- orthorhombic CeNiIn2 (Cmcm, #63): DFT (r2SCAN) unit cell volume (Z = 4) 351.7 Å³, volume per atom 21.98 Å³